Computed values

| compound | space group | theory | result |
|---|---|---|---|
| orthorhombic Gd9ZnGa2 | Cmmm | PBEsol+U | unit cell volume (Z = 2) 652.3 Å³ |
| tetragonal Nb17V6Tc8O16 | P4/mmm | r2SCAN | unit cell volume (47 atoms) 605.8 Å³ |
| In2GaAl2P5 | Cm | PBEsol | unit cell volume (20 atoms) 444.3 Å³ |
| rhombohedral ordered SnS0.2Se0.8 | R-3m | PBEsol | unit cell volume (hexagonal axes) 770.9 Å³; number of atoms in the cell 30 |
| rhombohedral Na2Mn3F12 | R-3 | r²SCAN+U | unit cell volume (hexagonal axes, 51 atoms) 638.0 Å³ |
| W2CTa | R-3m | PBEsol | unit cell volume (hexagonal axes, Z = 3) 166.5 Å³ |
| Pb2UO5 | Pbca | HSE06+D3 | unit cell volume (64 atoms) 1060 Å³ |
| monoclinic ordered PbZnS1.5Te0.5 | Pm | r²SCAN+rVV10 | unit cell volume (8 atoms) 207.8 Å³; volume per atom 25.97 Å³ |
| orthorhombic Sc2TiO | Cmmm | HSE06 | unit cell volume 128.4 Å³; number of atoms in the cell 8 |
| chalcopyrite CuGaTe2 | - | r²SCAN+rVV10 | unit cell volume (16 atoms) 431.2 Å³ |
| tetragonal ordered Mg0.5Hg0.5Te | P-4m2 | r²SCAN+rVV10 | unit cell volume 136.1 Å³; number of atoms in the cell 4 |
| permingeatite (Cu3SbSe4) | - | r²SCAN-L | unit cell volume (Z = 2) 368.6 Å³ |
| cubic perovskite SrSiO3 | - | r2SCAN | unit cell volume 48.95 Å³; number of formula units Z 1 |
| rhombohedral W4Re | R-3m | SCAN | unit cell volume (hexagonal axes) 228.8 Å³; number of atoms in the cell 15 |
| Rb2CaZnF6 | Fm-3m | BEEF-vdW | unit cell volume 679.1 Å³; number of atoms in the cell 40; volume per atom 16.98 Å³ |
| triclinic Pt3P4 | P1 | r²SCAN+rVV10 | unit cell volume (70 atoms) 1098 Å³ |
| rhombohedral ordered Cd0.4Zn0.6Se0.2Te0.8 | R3m | PET-OMAD-S+D3(BJ) (machine-learned potential) | unit cell volume (hexagonal axes) 845.6 Å³; number of atoms in the cell 30 |
| rhombohedral YWN3 | R3c | r2SCAN | unit cell volume (hexagonal axes) 366.6 Å³; number of atoms in the cell 30 |
| InGa7O12 | P-1 | HSE06 | unit cell volume 438.0 Å³; number of formula units Z 2 |
| tetragonal Ba2RuTaO6 | P4/mmm | PBE | unit cell volume (10 atoms) 137.7 Å³; volume per atom 13.77 Å³ |
| K2CuGa3Se6 | C2/c | MS2 | unit cell volume 2525 Å³; number of formula units Z 8 |
| tetragonal Mn2CoZn | P4mm | PET-OMat-S (machine-learned potential) | unit cell volume (4 atoms) 49.26 Å³ |
| tetragonal CaMg4 | I4/m | r2SCAN | unit cell volume (10 atoms) 258.9 Å³ |
| SrInP | Pnma | PET-MAD-S 1.6 (machine-learned potential) | unit cell volume 330.5 Å³; number of atoms in the cell 12 |